Crystal & Space group & Case & Method & Computed energy gap [eV] \\
\hline
cubic CeMn3Cr4O12 & Im-3, no. 204 & - & r2SCAN+U & 0.5 \\
Mg$_3$BN$_3$ & P4/mmm & ε_[110] = +2.4%, uniaxial & M06 & 2.4 \\